DFT results

ordered Ba3As0.5P1.5 (R3, rhombohedral)
functional: r²SCAN+rVV10
bulk/shear modulus ratio: 3.23
P-wave velocity VP: 3.23 km/s
transverse speed of sound: 1.51 km/s
average acoustic velocity: 1.70 km/s
Debye temperature: 147 K
minimum lattice thermal conductivity κ_min: 0.29 W/mK